Simulation summary

Compound  Space group  Method  Result
SrGa2Ge2O8  P21/c, No. 14  r²SCAN  occupation n_4p per Ge atom 0.9; barycentre of the filled part of the Ge 4p band referenced to the valence band edge Ev -3.46 eV; occupation n_2p per O atom 5.0; barycentre of the filled part of the O 2p band referenced to the valence band edge Ev -1.89 eV
TiV2Te6  C2/m  r2SCAN+rVV10  occupation n_3d per Ti atom 2.9; normalized first moment of the occupied Ti 3d projected density of states about EF -2.12 eV; occupation n_3d per V atom 3.9; normalized first moment of the occupied V 3d projected density of states about EF -1.57 eV; occupation n_5s per Te atom 1.8; normalized first moment of the occupied Te 5s projected density of states about EF -11.03 eV
Tl4HfTe4  R-3, No. 148  r2SCAN+rVV10  occupation n_6s per Tl atom 1.8; barycentre of the filled part of the Tl 6s band referenced to the valence band edge Ev -5.17 eV; occupation n_6p per Tl atom 1.2; occupation n_5d per Hf atom 2.8; occupation n_5s per Te atom 1.7; barycentre of the filled part of the Te 5s band referenced to the valence band edge Ev -10.90 eV
Cu3Zn4Ga  Pmma, No. 51  r²SCAN  occupation n_4p per Ga atom 3.4; normalized first moment of the occupied Ga 4p projected density of states about EF -4.32 eV
HfZnIn2  P4/mmm, No. 123  r²SCAN  occupation n_5d per Hf atom 3.5; normalized first moment of the occupied Hf 5d projected density of states about EF -2.40 eV; occupation n_3d per Zn atom 9.9; normalized first moment of the occupied Zn 3d projected density of states about EF -7.82 eV; occupation n_5s per In atom 1.1; normalized first moment of the occupied In 5s projected density of states about EF -6.60 eV
LaGaC  C2/m, No. 12  r²SCAN  occupation n_4p per Ga atom 2.2; normalized first moment of the occupied Ga 4p projected density of states about EF -2.51 eV; occupation n_2p per C atom 2.9; normalized first moment of the occupied C 2p projected density of states about EF -4.42 eV
Ca2FePt3Ge4  P-4m2, No. 115  r²SCAN  occupation n_4p per Ge atom 3.1; normalized first moment of the occupied Ge 4p projected density of states about EF -3.65 eV
CsCaBiCl6  P312  r2SCAN+rVV10  occupation n_5p per Cs atom 6.0; barycentre of the filled part of the Cs 5p band referenced to the valence band edge Ev -6.04 eV; occupation n_6s per Bi atom 2.0; barycentre of the filled part of the Bi 6s band referenced to the valence band edge Ev -8.58 eV; occupation n_6p per Bi atom 1.8; occupation n_3p per Cl atom 5.6
Pb3TiO6  Cmc21, No. 36  r²SCAN  occupation n_2p per O atom 4.9; barycentre of the filled part of the O 2p band referenced to the valence band edge Ev -2.38 eV
Sc13Hf3  Amm2, No. 38  r²SCAN  occupation n_3d per Sc atom 1.8; normalized first moment of the occupied Sc 3d projected density of states about EF -0.95 eV; occupation n_5d per Hf atom 3.2; normalized first moment of the occupied Hf 5d projected density of states about EF -1.09 eV
TaFe4Pd  F-43m, No. 216  r²SCAN  occupation n_5d per Ta atom 4.1; normalized first moment of the occupied Ta 5d projected density of states about EF -2.68 eV; occupation n_3d per Fe atom 6.8; normalized first moment of the occupied Fe 3d projected density of states about EF -2.64 eV; occupation n_4d per Pd atom 9.2; normalized first moment of the occupied Pd 4d projected density of states about EF -3.57 eV
Ba2GaWO6  R-3m, No. 166  r2SCAN+U  occupation n_5d per W atom 3.2; barycentre of the filled part of the W 5d band referenced to the valence band edge Ev -5.45 eV; occupation n_2p per O atom 5.0; barycentre of the filled part of the O 2p band referenced to the valence band edge Ev -4.32 eV
LaPt2Ga  Pnma, No. 62  r²SCAN  occupation n_4s per Ga atom 1.2; normalized first moment of the occupied Ga 4s projected density of states about EF -7.10 eV; occupation n_4p per Ga atom 2.1; normalized first moment of the occupied Ga 4p projected density of states about EF -3.69 eV
Sc2RuCuGa4  Amm2, No. 38  r²SCAN  occupation n_4s per Ga atom 1.1; normalized first moment of the occupied Ga 4s projected density of states about EF -6.78 eV; occupation n_4p per Ga atom 2.4; normalized first moment of the occupied Ga 4p projected density of states about EF -3.16 eV
TaRh2Cu  Fm-3m, No. 225  r²SCAN  occupation n_5d per Ta atom 3.7; normalized first moment of the occupied Ta 5d projected density of states about EF -3.74 eV; occupation n_4d per Rh atom 8.3; normalized first moment of the occupied Rh 4d projected density of states about EF -3.42 eV; occupation n_3d per Cu atom 9.7; normalized first moment of the occupied Cu 3d projected density of states about EF -2.74 eV
PdAu5Zn6  Cmmm, No. 65  r²SCAN  occupation n_4d per Pd atom 9.6; normalized first moment of the occupied Pd 4d projected density of states about EF -3.12 eV; occupation n_5d per Au atom 9.8; normalized first moment of the occupied Au 5d projected density of states about EF -5.14 eV; occupation n_3d per Zn atom 10; normalized first moment of the occupied Zn 3d projected density of states about EF -7.82 eV